We ran DFT-r2SCAN on Ca2 Ge3 Pt4 Sn1 (P-4m2, no. 115) and found that its unscreened plasma energy of free electrons is 4.87 eV, its least unscreened plasma energy over polarisations is 2.90 eV, its lowest plasmon is 14.34 eV, its plasmonic quality −ε1/ε2 at 633 nm is 0.78, its sunlight absorbed by an opaque piece is 36 % and its daylight through a 10 nm film is 39 %. When Ba1 Ga2 Sr2 (Cmc21, no. 36) is calculated with r²SCAN+rVV10, the shear modulus is 9.3 GPa, the Young's modulus is 23.9 GPa, the Poisson ratio is 0.29, the density is 3.95 g/cm³, the hydrostatic bulk modulus is 18.0 GPa and the universal anisotropy index is 2.0. When Ca2NH (Fd-3m) is calculated with DFT-r2SCAN, the mean on site force constant (Ca) is 123 N/m, the mean on site force constant (N) is 132 N/m and the mean on site force constant (H) is 27 N/m. When Bi1 Cu1 Ir1 O6 (Pc, no. 7) is calculated with DFT-r2SCAN, the distance to the next valence band of its spin is 0.00 eV. We ran DFT-PBEsol on Cd3 Mg3 Se5 Te1 (P3m1, no. 156) (-2.4% uniaxial strain along [0001]) and found that its volume is 27.9 Å³ per atom. When C2H3K2O5P (P21/c, no. 14) is calculated with DFT-HSE06, the calculated least direct gap is 7.02 eV and the calculated band gap with spin-orbit coupling is 7.01 eV. When Y2Ni3Si2 (C2/m) is calculated with DFT-r2SCAN, the elastic constant (C11) is 202 GPa, the elastic constant (C12) is 90.4 GPa, the elastic constant (C13) is 41.6 GPa, the elastic constant (C22) is 189 GPa, the elastic constant (C23) is 94.3 GPa and the elastic constant (C33) is 228 GPa. When the (001) surface of Nb4NiSi (P4/mcc) (ending in half a plane of NiSi over 4 Nb) is calculated with DFT-r2SCAN, the work function is 4.36 eV. When Rb2NaInI4 (P2/m) is calculated with r²SCAN+rVV10, the distance to the next valence band is 1.23 eV. We ran DFT-PBEsol on Au6 Cu5 (Immm, no. 71) and found that its volume is 15.0 Å³ per atom. We ran DFT-r2SCAN on Rh4 Sn3 Te1 (Pm, no. 6) and found that its nearest neighbours (Rh–Te) is 2.59 Å and its nearest neighbours (Rh–Sn) is 2.62 Å. When Ba1 F12 K2 V3 (C2/m, no. 12) is calculated with DFT-HSE06, the calculated gap of one spin is 7.93 eV. We ran DFT-r2SCAN on Co2 Ga1 Mg1 (P4/mmm, no. 123) and found that its field gradient Vzz (Mg) is 0.45 ×10²¹ V/m², its field gradient's asymmetry (Mg) is 0.43, its quadrupole coupling size (Mg) is 2.18 MHz, its highest NQR line (Mg) is 0.632 MHz, its field gradient Vzz (Co) is -1.53 ×10²¹ V/m² and its field gradient's asymmetry (Co) is 0.86. When Cu1 Ir1 Pd1 Sn1 (F-43m, no. 216) is calculated with DFT-r2SCAN, the unscreened plasma energy of free electrons is 6.17 eV, the lowest plasmon is 13.81 eV, the plasmonic quality −ε1/ε2 at 633 nm is 0.30, the sunlight absorbed by an opaque piece is 38 %, the daylight through a 10 nm film is 33 % and the mean interband ε2 from 800 to 2500 nm is 22. We ran PET-MAD-S 1.6 (machine-learned potential) on Cd1 Cu2 S2 Se2 Sn1 (P1, no. 1) and found that its volume is 22.8 Å³ per atom. When As3 Ir4 La2 Sb1 (P-4m2, no. 115) is calculated with DFT-r2SCAN, the mean Bader basin volume (La) is 20.5 Å³, the mean Bader basin volume (Ir) is 21.2 Å³, the mean Bader basin volume (Sb) is 18.2 Å³ and the mean Bader basin volume (As) is 16.8 Å³. When TaP (I41md) is calculated with SevenNet-l3i5 (machine-learned potential), the volume is 15.9 Å³ per atom. When Ge2 Ni2 Pd5 Si2 (P3m1, no. 156) is calculated with MACE-MPA-0 (machine-learned potential), the formation energy is -0.38 eV per atom. We ran r²SCAN+U on Cu1 F6 Fr1 V1 (Imma, no. 74) and found that its sizes of spin moments (with spin-orbit coupling, Cu) is 0.75 μB, its sizes of spin moments (with spin-orbit coupling, V) is 1.51 μB and its net spin moment (with spin-orbit coupling) is 2.00 μB per formula unit. We ran r²SCAN + SOC on FeCuAl2 (P4/mmm) and found that its magnetic anisotropy constant is -0.44 MJ/m³ and its magnetic anisotropy energy is -0.14 meV per magnetic atom. Measurements on RbBr (rock salt, Fm-3m) find a band gap of 7.2 eV (mostly low-temperature values). When rubidium bromide (R3m, no. 160) is calculated with DFT-HSE06, the calculated band gap is 5.23 eV. When a Zr dopant on a W site (Zr_W) (next to 9 Al and 3 Cu) in Ag1 Al8 Cu1 W2 (P312, no. 149) (1 in 6) is calculated with DFT-r2SCAN, the lattice constant a is 4.956 Å, the lattice constant c is 8.712 Å, the mean distance from the doped site to its 12 nearest neighbours is 2.870 Å and the change in volume per atom is 1.788 %. When Ag1 Ir2 S4 (Fd-3m, no. 227) is calculated with DFT-r2SCAN, the mean Bader charge (Ag) is 0.45 e, the mean Bader charge (Ir) is 0.62 e and the mean Bader charge (S) is -0.42 e. We ran r²SCAN+rVV10 on In2 Sb4 Sn1 Zn1 (I-42m, no. 121) and found that its percent change of axes for 1 percent of volume (a) is 0.34 and its percent change of axes for 1 percent of volume (c) is 0.32.